Computed values

BaRh₂Ge₂ [I4/mmm, tetragonal] was studied in r²SCAN, where its rms displacement at 298 K (Ba, c) equals 0.096 Å, its rms displacement at 298 K (Ba, perpendicular to c) equals 0.098 Å, its rms displacement at 298 K (Rh, c) equals 0.099 Å, its rms displacement at 298 K (Rh, perpendicular to c) equals 0.069 Å, its rms displacement at 298 K (Ge, c) equals 0.098 Å and its rms displacement at 298 K (Ge, perpendicular to c) equals 0.078 Å.
Within r²SCAN+rVV10, barium orthothiosilicate [P2₁/m, monoclinic] is found to have a rms displacement at 298 K (Ba, a) of 0.115 Å, a rms displacement at 298 K (Ba, b) of 0.118 Å, a rms displacement at 298 K (Ba, c) of 0.101 Å, a rms displacement at 298 K (Si, a) of 0.098 Å, a rms displacement at 298 K (Si, b) of 0.097 Å and a rms displacement at 298 K (Si, c) of 0.096 Å.
K₄Be₃O₅ [C2/c, monoclinic] was studied in r²SCAN, where its rms displacement at 298 K (K, a) equals 0.128 Å, its rms displacement at 298 K (K, b) equals 0.137 Å, its rms displacement at 298 K (K, c) equals 0.128 Å, its rms displacement at 298 K (Be, a) equals 0.105 Å, its rms displacement at 298 K (Be, b) equals 0.078 Å and its rms displacement at 298 K (Be, c) equals 0.115 Å.
Ca₃IrN₃ [Cmcm, orthorhombic] was studied in r²SCAN, where its rms displacement at 298 K (Ca, a) equals 0.079 Å, its rms displacement at 298 K (Ca, b) equals 0.086 Å, its rms displacement at 298 K (Ca, c) equals 0.078 Å, its rms displacement at 298 K (Ir, a) equals 0.062 Å, its rms displacement at 298 K (Ir, b) equals 0.063 Å and its rms displacement at 298 K (Ir, c) equals 0.071 Å.
TiTaVO₆ [P4₂nm, tetragonal] was studied in r²SCAN+U, where its rms displacement at 298 K (O, c) equals 0.074 Å and its rms displacement at 298 K (O, perpendicular to c) equals 0.078 Å.
BaNdInO₄ [P2₁/c, monoclinic] was studied in r²SCAN, where its rms displacement at 298 K (In, a) equals 0.068 Å, its rms displacement at 298 K (In, b) equals 0.073 Å, its rms displacement at 298 K (In, c) equals 0.061 Å, its rms displacement at 298 K (O, a) equals 0.102 Å, its rms displacement at 298 K (O, b) equals 0.102 Å and its rms displacement at 298 K (O, c) equals 0.107 Å.
Within r²SCAN, Sm₃WO₆(BO₃) [P6₃, hexagonal] is found to have a rms displacement at 298 K (Sm, c) of 0.066 Å, a rms displacement at 298 K (Sm, perpendicular to c) of 0.067 Å, a rms displacement at 298 K (W, c) of 0.057 Å, a rms displacement at 298 K (W, perpendicular to c) of 0.059 Å, a rms displacement at 298 K (B, c) of 0.074 Å and a rms displacement at 298 K (B, perpendicular to c) of 0.071 Å.
Within r²SCAN, monoclinic BaMo₂TeO₉ is found to have a rms displacement at 298 K (Ba, a) of 0.144 Å, a rms displacement at 298 K (Ba, b) of 0.108 Å, a rms displacement at 298 K (Ba, c) of 0.098 Å, a rms displacement at 298 K (Mo, a) of 0.090 Å, a rms displacement at 298 K (Mo, b) of 0.085 Å and a rms displacement at 298 K (Mo, c) of 0.076 Å.